When ordered Hf₀.₅Zr₁.₅Ga (Fmm2) is calculated with r2SCAN, the single-crystal elastic constant C11 is 190 GPa, the single-crystal elastic constant C12 is 90.2 GPa, the single-crystal elastic constant C13 is 81.6 GPa, the single-crystal elastic constant C22 is 174 GPa, the single-crystal elastic constant C23 is 68.5 GPa and the single-crystal elastic constant C33 is 197 GPa.

We ran r2SCAN on AgNbS₄ (P1) and found that its single-crystal elastic constant C45 is 2.2 GPa, its single-crystal elastic constant C46 is -2.5 GPa and its single-crystal elastic constant C56 is 0.9 GPa.

We ran r2SCAN on Sc₂Fe (I4/mmm) and found that its single-crystal elastic constant C11 is 186 GPa, its single-crystal elastic constant C13 is 45.0 GPa, its single-crystal elastic constant C33 is 84.7 GPa, its single-crystal elastic constant C44 is 39.5 GPa and its single-crystal elastic constant C66 is 37.9 GPa.

We ran r2SCAN on NbNiRu (Amm2) and found that its single-crystal elastic constant C11 is 350 GPa, its single-crystal elastic constant C12 is 206 GPa, its single-crystal elastic constant C13 is 205 GPa, its single-crystal elastic constant C22 is 322 GPa, its single-crystal elastic constant C23 is 186 GPa and its single-crystal elastic constant C33 is 334 GPa.

When MnRh₄Al₃ (Pmmm) is calculated with r2SCAN, the single-crystal elastic constant C44 is 95.9 GPa, the single-crystal elastic constant C55 is 122 GPa and the single-crystal elastic constant C66 is 121 GPa.

When C14H30N2O14 (P-1) is calculated with r²SCAN+rVV10, the single-crystal elastic constant C11 is 73.9 GPa, the single-crystal elastic constant C12 is 12.2 GPa, the single-crystal elastic constant C13 is 18.1 GPa, the single-crystal elastic constant C22 is 20.6 GPa, the single-crystal elastic constant C23 is 13.4 GPa and the single-crystal elastic constant C33 is 36.6 GPa.

We ran r2SCAN on Ag₅MgS₄ (Immm) (remark: elastically unstable) and found that its single-crystal elastic constant C11 is 86.4 GPa, its single-crystal elastic constant C12 is 55.1 GPa, its single-crystal elastic constant C13 is 42.5 GPa, its single-crystal elastic constant C22 is 103 GPa, its single-crystal elastic constant C23 is 56.4 GPa and its single-crystal elastic constant C33 is 146 GPa.

We ran r²SCAN+rVV10 on Y₄CI₅ (C2/m) and found that its single-crystal elastic constant C44 is 20.9 GPa, its single-crystal elastic constant C55 is 19.3 GPa, its single-crystal elastic constant C66 is 22.5 GPa, its single-crystal elastic constant C15 is -1.4 GPa, its single-crystal elastic constant C25 is -3.9 GPa and its single-crystal elastic constant C35 is -4.2 GPa.

We ran r2SCAN on La₇Sb (Fm-3m) and found that its single-crystal elastic constant C11 is 53.4 GPa, its single-crystal elastic constant C12 is 23.1 GPa and its single-crystal elastic constant C44 is 25.5 GPa.

We ran r2SCAN on CdV2O6 (C2/m) and found that its single-crystal elastic constant C11 is 47.4 GPa, its single-crystal elastic constant C12 is 15.8 GPa, its single-crystal elastic constant C13 is 21.6 GPa, its single-crystal elastic constant C22 is 202 GPa, its single-crystal elastic constant C23 is 51.1 GPa and its single-crystal elastic constant C33 is 77.3 GPa.

We ran r2SCAN on LaTa₄Ge₂ (Cmmm) and found that its single-crystal elastic constant C44 is 85.2 GPa, its single-crystal elastic constant C55 is 91.4 GPa and its single-crystal elastic constant C66 is 80.2 GPa.

We ran r2SCAN on Ti₂FeGe₂ (P4/mbm) and found that its single-crystal elastic constant C11 is 232 GPa, its single-crystal elastic constant C12 is 76.5 GPa, its single-crystal elastic constant C13 is 109 GPa, its single-crystal elastic constant C33 is 214 GPa, its single-crystal elastic constant C44 is 117 GPa and its single-crystal elastic constant C66 is 101 GPa.

When VAu₂Zn (P4/mmm) is calculated with r2SCAN, the single-crystal elastic constant C11 is 172 GPa, the single-crystal elastic constant C12 is 116 GPa, the single-crystal elastic constant C13 is 122 GPa, the single-crystal elastic constant C33 is 186 GPa, the single-crystal elastic constant C44 is 74.5 GPa and the single-crystal elastic constant C66 is 57.9 GPa.

When Fe₃Sb(PO₄)₆ (R3) is calculated with r²SCAN+U, the single-crystal elastic constant C15 is 1.5 GPa.

When Ba2Ti11O24 (P1) is calculated with r2SCAN, the single-crystal elastic constant C44 is 55.1 GPa, the single-crystal elastic constant C55 is 68.0 GPa, the single-crystal elastic constant C66 is 31.9 GPa, the single-crystal elastic constant C14 is -7.4 GPa, the single-crystal elastic constant C15 is -1.2 GPa and the single-crystal elastic constant C16 is 31.4 GPa.

When Ti₂TaO₆ (C2/m) is calculated with r²SCAN+U, the single-crystal elastic constant C44 is 173 GPa, the single-crystal elastic constant C55 is 191 GPa, the single-crystal elastic constant C66 is 126 GPa, the single-crystal elastic constant C15 is -12.9 GPa, the single-crystal elastic constant C25 is 0.2 GPa and the single-crystal elastic constant C35 is 11.6 GPa.

When C₁₄H₂₈Eu₂N₄O₂₄ (P-1) is calculated with r²SCAN+rVV10, the single-crystal elastic constant C45 is -5.0 GPa, the single-crystal elastic constant C46 is 0.2 GPa and the single-crystal elastic constant C56 is -3.2 GPa.

When Cu₂MgGeSe₄ (I-42m) is calculated with r2SCAN, the single-crystal elastic constant C11 is 85.4 GPa, the single-crystal elastic constant C12 is 55.6 GPa, the single-crystal elastic constant C13 is 52.3 GPa, the single-crystal elastic constant C33 is 80.4 GPa, the single-crystal elastic constant C44 is 34.6 GPa and the single-crystal elastic constant C66 is 35.7 GPa.

We ran r2SCAN on TiCoCu (Cmcm) and found that its single-crystal elastic constant C11 is 231 GPa, its single-crystal elastic constant C12 is 139 GPa, its single-crystal elastic constant C13 is 123 GPa, its single-crystal elastic constant C22 is 274 GPa, its single-crystal elastic constant C23 is 84.9 GPa and its single-crystal elastic constant C33 is 237 GPa.

We ran r2SCAN on Fe₅Ir (P4/mmm) and found that its single-crystal elastic constant C11 is 281 GPa, its single-crystal elastic constant C12 is 149 GPa, its single-crystal elastic constant C13 is 169 GPa, its single-crystal elastic constant C33 is 284 GPa, its single-crystal elastic constant C44 is 112 GPa and its single-crystal elastic constant C66 is 129 GPa.

We ran r²SCAN+rVV10 on C10H15N5O2 (P-1) and found that its single-crystal elastic constant C44 is 5.2 GPa, its single-crystal elastic constant C55 is 9.5 GPa, its single-crystal elastic constant C66 is 5.1 GPa, its single-crystal elastic constant C14 is 0.9 GPa, its single-crystal elastic constant C15 is 2.4 GPa and its single-crystal elastic constant C16 is 2.0 GPa.

When La2CoHfO6 (P21/c) is calculated with r²SCAN+U, the single-crystal elastic constant C11 is 262 GPa, the single-crystal elastic constant C12 is 119 GPa, the single-crystal elastic constant C13 is 120 GPa, the single-crystal elastic constant C22 is 227 GPa, the single-crystal elastic constant C23 is 119 GPa and the single-crystal elastic constant C33 is 226 GPa.

When Gd₃BiO₇ (P-1) is calculated with r2SCAN, the single-crystal elastic constant C11 is 253 GPa, the single-crystal elastic constant C12 is 103 GPa, the single-crystal elastic constant C13 is 101 GPa, the single-crystal elastic constant C22 is 236 GPa, the single-crystal elastic constant C23 is 94.2 GPa and the single-crystal elastic constant C33 is 239 GPa.

We ran r2SCAN on Y₃Au₄Al₇ (C2/m) and found that its single-crystal elastic constant C46 is -5.4 GPa.

When NiGa₂O₄ (Imma) is calculated with r²SCAN+U, the single-crystal elastic constant C44 is 121 GPa, the single-crystal elastic constant C55 is 112 GPa and the single-crystal elastic constant C66 is 67.2 GPa.

We ran r2SCAN on PdV₃O₉ (C2/c) and found that its single-crystal elastic constant C44 is 13.8 GPa, its single-crystal elastic constant C55 is 31.3 GPa, its single-crystal elastic constant C66 is 31.5 GPa, its single-crystal elastic constant C15 is -5.7 GPa, its single-crystal elastic constant C25 is 10.2 GPa and its single-crystal elastic constant C35 is 5.7 GPa.

When C₆H₆N₄O₂ (P-1) is calculated with r²SCAN+rVV10, the single-crystal elastic constant C24 is -13.1 GPa, the single-crystal elastic constant C25 is -2.5 GPa, the single-crystal elastic constant C26 is 4.6 GPa, the single-crystal elastic constant C34 is -0.2 GPa, the single-crystal elastic constant C35 is 9.6 GPa and the single-crystal elastic constant C36 is 1.9 GPa.

We ran r2SCAN on Sc2MnNi9 (P4/mmm) and found that its single-crystal elastic constant C11 is 243 GPa, its single-crystal elastic constant C12 is 126 GPa, its single-crystal elastic constant C13 is 131 GPa, its single-crystal elastic constant C33 is 241 GPa, its single-crystal elastic constant C44 is 113 GPa and its single-crystal elastic constant C66 is 111 GPa.

We ran r²SCAN+rVV10 on CsSb₂S₄ (P-1) and found that its single-crystal elastic constant C45 is -1.8 GPa, its single-crystal elastic constant C46 is 4.4 GPa and its single-crystal elastic constant C56 is -1.0 GPa.

We ran r²SCAN+U on Mn₂NbV₃(PO₄)₆ (P1) and found that its single-crystal elastic constant C24 is -5.7 GPa, its single-crystal elastic constant C25 is 0.9 GPa, its single-crystal elastic constant C26 is 16.0 GPa, its single-crystal elastic constant C34 is -7.6 GPa, its single-crystal elastic constant C35 is 9.8 GPa and its single-crystal elastic constant C36 is 6.5 GPa.

We ran r2SCAN on SmAsS (Pnma) and found that its single-crystal elastic constant C44 is 90.3 GPa, its single-crystal elastic constant C55 is 43.4 GPa and its single-crystal elastic constant C66 is 43.8 GPa.

We ran r2SCAN on RbH₂PO₂ (Pnma) and found that its single-crystal elastic constant C44 is 5.8 GPa, its single-crystal elastic constant C55 is 4.4 GPa and its single-crystal elastic constant C66 is 3.6 GPa.